formula  symmetry  functional  remark  result
CeNdH2Br4  P-6m2  r2SCAN+rVV10  4f levels left out  convex hull distance ΔE_hull 0.0 meV atom⁻¹; calculated density 5.18 g/cm3; net magnetic moment excluding Nd 4f moments 0.00 μB per formula unit
orthorhombic Na2MnF4  #55  r2SCAN+U  -  convex hull distance ΔE_hull 0.0 meV atom⁻¹; calculated density 3.33 g/cm3
orthorhombic AgPb2PaS5  #36  r2SCAN+rVV10  -  convex hull distance ΔE_hull 4 meV atom⁻¹; energy of cohesion 4.53 eV atom⁻¹; calculated density 6.80 g/cm3; SOC-corrected formation energy -0.965 eV atom⁻¹
K4Rh3IrO8  R-3m  r²SCAN  -  convex hull distance ΔE_hull 13 meV atom⁻¹; energy of cohesion 4.34 eV atom⁻¹; calculated density 6.44 g/cm3; SOC-corrected formation energy -1.246 eV atom⁻¹; atomisation energy per atom including spin-orbit effects 4.26 eV atom⁻¹
orthorhombic Fr2SnAs2  #72  r2SCAN+rVV10  -  convex hull distance ΔE_hull 0.0 meV atom⁻¹; calculated density 5.83 g/cm3; SOC-corrected formation energy -0.551 eV atom⁻¹
orthorhombic Rb2ZrS3  #63  r2SCAN+rVV10  -  convex hull distance ΔE_hull 0.0 meV atom⁻¹; energy of cohesion 4.55 eV atom⁻¹; calculated density 3.26 g/cm3
C10H8N2O8  P21/c  r2SCAN+rVV10  -  convex hull distance ΔE_hull 277 meV atom⁻¹; energy of cohesion 5.09 eV atom⁻¹; calculated density 1.84 g/cm3
InGaHfCl6  P312  r2SCAN+rVV10  -  convex hull distance ΔE_hull 71 meV atom⁻¹; energy of cohesion 3.84 eV atom⁻¹; calculated density 3.49 g/cm3; SOC-corrected formation energy -1.591 eV atom⁻¹
orthorhombic NaTl2MgBr5  #36  r2SCAN+rVV10  -  convex hull distance ΔE_hull 59 meV atom⁻¹; energy of cohesion 3.02 eV atom⁻¹; calculated density 5.18 g/cm3; SOC-corrected formation energy -1.304 eV atom⁻¹
trigonal Fr3Bi2Cl9  #164  r2SCAN+rVV10  -  convex hull distance ΔE_hull 0.0 meV atom⁻¹; calculated density 4.94 g/cm3; SOC-corrected formation energy -1.714 eV atom⁻¹
tetragonal PaPuSe4  #123  r2SCAN+rVV10  One compound that might be among its lowest competing phases, PaPu2Se5 (structure by analogy, space group Pnma, with 32 atoms in its primitive cell), went uncalculated, so the energy above the hull may be too low  convex hull distance ΔE_hull 11 meV atom⁻¹
Sn(AsO4)F  Pnma  r²SCAN  -  convex hull distance ΔE_hull 0.0 meV atom⁻¹; energy of cohesion 4.34 eV atom⁻¹; calculated density 4.72 g/cm3; SOC-corrected formation energy -1.715 eV atom⁻¹
monoclinic C6H5ClN6  #7  r2SCAN+rVV10  -  convex hull distance ΔE_hull 253 meV atom⁻¹; energy of cohesion 4.92 eV atom⁻¹; calculated density 1.69 g/cm3
tetragonal Tl2FeCrF6  #139  r2SCAN+U  -  convex hull distance ΔE_hull 38 meV atom⁻¹; calculated density 6.93 g/cm3; SOC-corrected formation energy -2.333 eV atom⁻¹
BaCa2(AsO4)2  R-3  r²SCAN  -  convex hull distance ΔE_hull 19 meV atom⁻¹; energy of cohesion 5.15 eV atom⁻¹; calculated density 4.68 g/cm3
Ac(CN2)Cl  P21/m  r²SCAN  -  convex hull distance ΔE_hull 0.0 meV atom⁻¹; energy of cohesion 5.92 eV atom⁻¹; calculated density 5.78 g/cm3; SOC-corrected formation energy -1.513 eV atom⁻¹